Q: What does r2SCAN meta-GGA give for ThPa2Pu3P6 [C2/m]?
A: The Pu spin moment magnitude (with SOC) is 4.51 μ_B and the total spin magnetic moment with spin-orbit coupling is 15.30 μB per formula unit.

Task: estimate the r2SCAN meta-GGA result for La4FeSb2S10 [Pbcm, orthorhombic].
Answer: Fe spin moment magnitude (with SOC) 3.19 μ_B

Q: What does r2SCAN meta-GGA give for TlMnTiS3 [Cmcm, orthorhombic]?
A: The Mn spin moment magnitude (with SOC) is 3.79 μ_B and the Ti spin moment magnitude (with SOC) is 0.52 μ_B.

Q: What does r²SCAN+U give for Ce2TeF4 [R-3m, rhombohedral]?
A: The Ce spin moment magnitude (with SOC) is 0.94 μ_B.

Q: What does r²SCAN+U give for FeP2TeO8 [P-1, triclinic]?
A: The Fe spin moment magnitude (with SOC) is 3.32 μ_B.

Q: What does r²SCAN+rVV10 give for Tl3Mn2Se4 [C2/c, monoclinic]?
A: The Mn spin moment magnitude (with SOC) is 3.97 μ_B.

Q: What does r2SCAN meta-GGA give for Yb3ScO6 [R-3]?
A: The Yb spin moment magnitude (with SOC) is 0.86 μ_B and the total spin magnetic moment with spin-orbit coupling is 2.75 μB per formula unit.